First-principles data

| Compound | Symmetry | Case | Theory | Remark | Result | observed |
|---|---|---|---|---|---|---|
| CaMg3GeN4 | Cm, monoclinic | aluminum at the germanium position, in equilibrium with the phases into which the crystal would decompose | r2SCAN with HSE06 band edges | - | formation energy with Fermi level at valence band top (charge 0) 1.30 eV; formation energy with Fermi level at valence band top (charge -1) 1.38 eV | - |
| Sn4TeS7 | P3m1, trigonal | +3% biaxial strain in the (0001) plane, other dimensions held | r2SCAN-L | - | mean electron mass 0.52 electron masses | - |
| Pt7AuBi2Sb2 | I4/mmm | - | DFT (r2SCAN) | - | interband ε2 (0.5 eV) 104; interband ε2 (0.75 eV) 55; interband ε2 (1 eV) 42; interband ε2 (1.25 eV) 38; interband ε2 (1.5 eV) 34; interband ε2 (2 eV) 17 | - |
| Rb2ZrF6 | P-3m1, trigonal | - | r2SCANh | - | lattice constant a 6.122 Å; lattice constant c 4.760 Å | a = 6.16, c = 4.82 Å (X-ray diffraction) |
| MnCrF5 | C2/c, monoclinic | at 300 K | r2SCAN+U | - | cubic forces at classical thermal displacements percent of harmonic 18; four phonon percent of heat carrying phonons scattering 28; tunnelling percent of conductivity 33 | - |
| K3OsS4 | I4/mmm, tetragonal | - | DFT-PBEsol | - | net moment 0.08 μB per atom | - |
| Y5Ge3 deposited on AlGaSb2 (001) | - | - | r2SCAN with HSE06 band edges | this method failed its lab check | electron barrier 0.24 eV; hole barrier 0.61 eV | - |
| RbTlGeOSe2 | C2/m, monoclinic | - | r2SCAN+rVV10 | - | hole mass (along b) 0.24 m_e; hole mass (at 5° from [10−1]) 7.3 m_e; hole mass (at 15° from [101]) 12 m_e | - |
| HfMn3Ga8 | P3m1 | - | DFT-PBEsol | - | volume 15.7 Å³ per atom | - |
| RbHgCdF6 | F-43m | - | DFT (r2SCAN) | - | root-mean-square Fermi velocity 4.16 10⁵ m/s; plasma frequency along a 2.70 eV; plasma frequency along b 2.70 eV; plasma frequency along c 2.70 eV | - |
| amorphous Ti0.6Ta0.4O1.89N0.21 on GaN | - | - | r2SCAN with hybrid band edges | a learned potential made the glass; this method failed a lab check: barrier for electrons | electron barrier 0.67 eV | - |
| Ge3Si | Pmma | - | Tersoff (force field) | - | lowest optical phonon at the zone centre (negative if imaginary) 101.4 cm⁻¹ | - |
| Na2BaPbO4 | I-42m, tetragonal | - | hybrid DFT (HSE06) | - | computed least direct gap 3.08 eV; computed band gap with spin-orbit coupling 3.08 eV; computed least direct gap with spin-orbit coupling 3.09 eV | - |
| scandium monosilicide (001) (Cmcm) grown on sodium bifluoride (01-12) (R-3m) | - | - | r2SCAN+rVV10 | this method failed a lab check: work of separation | work of separation 0.78 J/m² | - |
| Y3Cr2N6 | C2/m | - | DFT (r2SCAN) | - | volume 12.0 Å³ per atom | - |
| Cu16ZnGa15Se16S15I | P1, triclinic | no spin | r2SCANh | - | density 5.08 g/cm³ | - |